DFT results

GGA-PBE gives the indium gallium aluminum selenide InGaAl₂Se₆ in R3 a cell volume V (hexagonal axes, 30 atoms) of 679.7 Å³.
r2SCAN meta-GGA predicts that NbI₂Br₂ in C2/m has a cell volume V of 701.6 Å³ and a number of formula units Z of 4.
r2SCAN meta-GGA gives the gallium aluminum nitride Ga₅AlN₆ in P31m a cell volume V of 135.1 Å³ and a number of formula units Z of 1.
r2SCAN meta-GGA predicts that the strontium calcium oxide Sr₂CaO₃ in C2/c has a cell volume V (Z = 8) of 769.4 Å³ and a volume per atom of 16.03 Å³.
SevenNet-0 (machine-learned potential) predicts that the indium yttrium scandium nitride In₄YSc₃N₈ in P3m1 has a cell volume V of 252.0 Å³, a number of formula units Z of 1 and a volume per atom of 15.75 Å³.
r2SCAN+rVV10 gives TeO₂F₂ in P2₁/c a cell volume V of 123.3 Å³ and a number of atoms in the cell of 10.
PET-OMAD-S (machine-learned potential) predicts that Cd2SeTe in P3m1 has a cell volume V (16 atoms) of 498.2 Å³ and a volume per atom of 31.13 Å³.
r2SCAN meta-GGA predicts that the zinc mercury selenide Zn₃HgSe₄ in Cm has a cell volume V of 389.2 Å³, a number of atoms in the cell of 16 and a volume per atom of 24.32 Å³.
DFT-LDA predicts that SnS in Pm-3m has a cell volume V (2 atoms) of 40.81 Å³.
GGA-PBEsol gives the strontium zinc bismuth fluoride SrZnBiF in P4/nmm a cell volume V (Z = 2) of 177.4 Å³.
rev-vdW-DF2 gives SnPt4S7Se3 in P3m1 a cell volume V (15 atoms) of 297.6 Å³ and a volume per atom of 19.84 Å³.
SevenNet-l3i5+D3(BJ) (machine-learned potential) predicts that Cs₂SnCl₃I₃ in R3m has a cell volume V (hexagonal axes, 27 atoms) of 1037 Å³.